We ran DFT-r2SCAN on NbLaN2 (Pnma, No. 62) and found that its unit cell volume is 226.1 Å³, its number of atoms in the cell is 16 and its volume per atom is 14.13 Å³.
We ran PET-OMAD-S (machine-learned potential) on Ba2Pt2Ga2SnPbGe2 (C2) and found that its unit cell volume (Z = 2) is 466.7 Å³.
When AgAu5Sn (C2/c) is calculated with DFT-r2SCAN, the unit cell volume is 528.9 Å³ and the number of atoms in the cell is 28.
We ran PBE+U on Ni2SiO5 (Cmc21, No. 36) and found that its unit cell volume is 374.7 Å³ and its number of formula units Z is 4.
When Zn5Au (P-62m, No. 189) is calculated with PET-OMat-S (machine-learned potential), the unit cell volume is 91.72 Å³ and the number of formula units Z is 1.
When AgGdO (P4/nmm, No. 129) is calculated with DFT-r2SCAN, the unit cell volume (6 atoms) is 113.6 Å³.
We ran DFT-r2SCAN on Hg2S2O7 (Pm, No. 6) and found that its unit cell volume (Z = 1) is 150.9 Å³.
When Bi2VLu (C2/m, No. 12) is calculated with r²SCAN+rVV10, the unit cell volume (56 atoms) is 1463 Å³.
When Ca3SiS (Pm-3m) is calculated with PET-OMAD-S (machine-learned potential), the unit cell volume is 139.0 Å³ and the number of formula units Z is 1.
When SnFeF6 (R-3, No. 148) is calculated with DFT-r2SCAN, the unit cell volume (hexagonal axes) is 329.8 Å³ and the number of atoms in the cell is 24.
When SnCdNi2La4 (I4/mcm, No. 140) is calculated with DFT-r2SCAN, the unit cell volume is 890.2 Å³ and the number of formula units Z is 4.
We ran r²SCAN+rVV10 on WOCl3 (P42nm) and found that its unit cell volume is 433.0 Å³, its number of formula units Z is 4 and its volume per atom is 21.65 Å³.